Calculated properties

r2SCAN+U gives CoCr₂GeO₆ (space group R3, No. 146) a size of the Ge NMR quadrupolar coupling CQ of 9.77 MHz and a highest ν_NQR(Ge) of 1.63 MHz.
r2SCAN predicts that TaNiRh2 (space group P4/mmm) has a product of resistivity and electron mean free path along the least favourable axis of 19.9 ×10⁻¹⁶ Ω m² and a transport spin polarization Pt of -26 %.
r2SCAN+U shifted to the HSE06 gap predicts that Ag₂MnF₆ (space group P4₂/mnm, No. 136) has a static index of refraction (electronic only) of 1.93, a high-frequency dielectric constant ε∞ of 3.72, a refractive index at 589 nm of 2.18, an optical birefringence (λ → ∞) of 0.103, a Δn(589 nm) of 0.225 and a threshold energy for direct absorption of 1 per micrometer of 2.75 eV.
r2SCAN gives ordered MgSe₀.₂S₀.₈ (space group I4/mmm, No. 139) (300 K) a phonon frequency at 50% of cumulative κ_lat (grain size 100 nm) of 125 cm-1 and a phonon frequency at 90% of cumulative κ_lat (grain size 100 nm) of 235 cm-1.
r2SCAN gives Y₆As₂P₃Se (space group C2/m, No. 12) an interband contribution to ε2 at 3 eV of 8.8 and an interband contribution to ε2 at 5 eV of 8.8.
r2SCAN with HSE06 band edges gives Ni₂In₃ in contact with Si(111) (remark: this method failed its lab check) an n-type Schottky barrier of 0.56 eV and a p-type Schottky barrier of 0.55 eV.
r2SCAN with spin–orbit coupling gives holes in ScB3O6 (space group C2) a maximum PF/τ at 300 K of 6.4 ×10¹⁰ W/(m K² s), a maximum PF/τ at 600 K of 13 ×10¹⁰ W/(m K² s) and a maximum PF/τ at 900 K of 15 ×10¹⁰ W/(m K² s).
r2SCAN gives Ca₂AsI (space group R3̄m, No. 166) a mass density of 3.77 g/cm³, a decomposition energy ΔEd (compound minus competing phases) of -45 meV atom⁻¹ and a cohesive energy Ec of 3.72 eV atom⁻¹.
PBEsol predicts that the (101) surface of Ba2Zn (space group I4/mcm) (5.5 Å film) has an average DOS within approximately ±0.2 eV of the Fermi level of 1.715 states/eV per atom.
r2SCAN+rVV10 predicts that Cs2PbCeSe4 (space group P2/m) has a 5p-projected electron count per Cs site in the occupied bands of 6.0, a normalized first moment of the occupied Cs 5p projected density of states about the VBM of -8.52 eV, a 6s-projected electron count per Pb site in the occupied bands of 1.9, a normalized first moment of the occupied Pb 6s projected density of states about the VBM of -6.65 eV, a 6p-projected electron count per Pb site in the occupied bands of 1.6 and a 5d-projected electron count per Ce site in the occupied bands of 2.1.
SevenNet-0 (machine-learned potential) gives the (110) surface of WFe2Al (space group P4/mmm) (4.0 Å film) a surface energy per unit area of 2.11 J/m2.
r2SCAN gives NbMnCoIr (space group Pmmm) a 4d-projected electron count per Nb site in the occupied bands of 4.3, a mean energy of the filled niobium 4d states measured from the Fermi level of -3.46 eV, a 3d-projected electron count per Mn site in the occupied bands of 5.5, a mean energy of the filled manganese 3d states measured from the Fermi level of -3.11 eV, a 3d-projected electron count per Co site in the occupied bands of 7.7 and a mean energy of the filled cobalt 3d states measured from the Fermi level of -2.66 eV.
PET-OMAD-S (machine-learned potential) gives AuMgBi (space group F4̄3m, No. 216) (at 3 GPa) a lowest zone-center optical phonon frequency (negative if imaginary) of 116.5 cm-1.
HSE06 with spin–orbit coupling predicts that Ag₂GeTeS₂ (space group Imm2, No. 44) has a σ/τ (undoped, 600 K) of 0.00031 ×10¹⁸ per Ω m s and a σ/τ (undoped, 900 K) of 0.015 ×10¹⁸ per Ω m s.
r2SCAN+rVV10 gives AuGeTe (space group Pmn21) an electric field gradient (EFG) Vzz at germanium nuclei of -8.07 ×10²¹ V/m², an asymmetry parameter of the electric field gradient at Ge of 0.68, a size of the Ge NMR quadrupolar coupling CQ of 38.2 MHz, a highest ν_NQR(Ge) of 6.12 MHz, an electric field gradient (EFG) Vzz at tellurium nuclei of 6.01 ×10²¹ V/m² and an asymmetry parameter of the electric field gradient at Te of 0.19.
PBEsol+DMFT gives MgTiPdIn (space group F4̄3m, No. 216) a max. long-lived d moment (PM state) of 0.301 Bohr magnetons, a largest instantaneous d-shell moment m_inst of 1.738 Bohr magnetons and a mass enhancement m*/m of 1.244.
rVV10 predicts that ordered Sn₂Si₂H₃Cl₅ (space group P1̄, No. 2) has a Voigt–Reuss–Hill shear modulus of 4.80 GPa, a Hill-averaged Young's modulus of 12.10 GPa and a Poisson's ratio (Voigt–Reuss–Hill average) of 0.261.
r2SCAN with HSE06 band edges gives a vanadium atom occupying a Mg lattice site in rock-salt magnesium sulfide (at the chemical potential limit most favorable to the defect) a formation energy with the Fermi level at midgap of 0.29 eV.
r2SCAN predicts that La₂CoGeN (space group P2₁/m, No. 11) has a logarithmic derivative of the magnetic moment with respect to volume of 2.25 and a K of 79.7 GPa.
r2SCAN+rVV10 predicts that HfTe2 (space group R-3m) has an electric field gradient (EFG) Vzz at hafnium nuclei of -10.1 ×10²¹ V/m², an asymmetry parameter of the electric field gradient at Hf of 0.00, a size of the Hf NMR quadrupolar coupling CQ of 824 MHz, a highest ν_NQR(Hf) of 177 MHz, an electric field gradient (EFG) Vzz at tellurium nuclei of -3.70 ×10²¹ V/m² and an asymmetry parameter of the electric field gradient at Te of 0.00.
r2SCAN predicts that Ca4Au2N (space group I4/mmm) has a mean Bader charge on calcium atoms of 1.38 e, a mean Bader charge on gold atoms of -1.76 e and a mean Bader charge on nitrogen atoms of -2.00 e.
r2SCAN gives K₂Rh₂NpS₆ (space group C2/m, No. 12) a magnitude of the spin contribution to the neptunium magnetic moment in the presence of SOC of 2.73 Bohr magnetons.
optB88-vdW predicts that LaIrAs₂ (space group R3̄m, No. 166) (remark: doubtful: it includes the strain energy of another functional's geometry) has an enthalpy of formation of -0.83 eV atom⁻¹.
r2SCAN predicts that Ag₂ZnSiS₄ (space group Pc, No. 7) (at 1.5 GPa) has a hole effective mass mh* harmonically averaged over directions of 0.876 m_e.
r2SCAN+rVV10 gives RbNpSnTe₃ (space group P2₁/m, No. 11) an E above hull of 32 meV atom⁻¹, a cohesive energy Ec of 3.80 eV atom⁻¹, a mass density of 5.78 g/cm³ and a ΔEf with SOC of -0.977 eV atom⁻¹.
r2SCAN+rVV10 predicts that ordered Ga₀.₅Al₀.₅PS₄ (space group P222, No. 16) has a 4s-projected electron count per Ga site in the occupied bands of 0.9, a normalized first moment of the occupied Ga 4s projected density of states about the VBM of -7.36 eV, a 4p-projected electron count per Ga site in the occupied bands of 1.6, a 3p-projected electron count per Al site in the occupied bands of 1.6, a 3p-projected electron count per P site in the occupied bands of 2.8 and a 3p-projected electron count per S site in the occupied bands of 4.5.
HSE06 predicts that Ni3Pt (space group I4/mmm) has a computed VBM–CBM gap of 0.00 eV.
r2SCAN with spin–orbit coupling predicts that VFeNiRu (space group Pmmm, No. 47) has a V orbital moment for magnetization along the b axis of -0.010 Bohr magnetons, a Ni orbital moment for magnetization along the b axis of 0.017 Bohr magnetons and an orbital moment of V for a-axis magnetisation of -0.016 Bohr magnetons.
r2SCAN predicts that CuAgGa₂ (space group R3m, No. 160) has an interband contribution to ε2 at 0.5 eV of 114, an interband contribution to ε2 at 0.75 eV of 66, an interband contribution to ε2 at 1 eV of 45, an interband contribution to ε2 at 1.25 eV of 25, an interband contribution to ε2 at 1.5 eV of 22 and an interband contribution to ε2 at 2 eV of 17.
r2SCAN predicts that the 99Ru nuclear gamma resonance (NGR) spectrum of Hf₂Ru₅B₄ (space group Pbam, No. 55) has a site-averaged isomer shift δIS (rel. to Ru metal) of -0.25 mm/s.
r2SCAN predicts that strontianite (strontium carbonate) has an average on-site IFC (Sr) of 112 N/m, an average on-site IFC (C) of 900 N/m and an average on-site IFC (O) of 381 N/m.
r2SCAN with spin–orbit coupling predicts that C₁₂H₁₀O₄ (space group P1̄, No. 2) has a valence-band spin splitting of 0.00 meV, a valence-band spin-splitting coefficient α of 0.00 eV Å, a CB spin splitting of 0.00 meV and a spin-splitting parameter α of the conduction band of 0.00 eV Å.